{"compound": "SmNiGe", "space_group": "Pnma", "method": "r²SCAN", "electrons per atom (filled shells, Sm 5d)": 2.3, "band centre from the Fermi level (filled shells, Sm 5d) [eV]": -2.46, "electrons per atom (filled shells, Ni 3d)": 8.8, "band centre from the Fermi level (filled shells, Ni 3d) [eV]": -1.71, "electrons per atom (filled shells, Ge 4s)": 1.4, "band centre from the Fermi level (filled shells, Ge 4s) [eV]": -8.72}
{"compound": "tetragonal MgAl2GeSb4", "space_group": "I-42m", "method": "r²SCAN+rVV10", "calculated least direct gap [eV]": 1.29}
{"compound": "monoclinic Pb3ZrTi2O9", "space_group": "Cm", "method": "r²SCAN", "nearest neighbours (Ti–O) [Å]": 1.77, "nearest neighbours (Zr–O) [Å]": 1.94, "nearest neighbours (Pb–O) [Å]": 2.44}
{"compound": "Ag2InS3", "space_group": "Cc", "method": "HSE06", "calculated band gap [eV]": 0.00}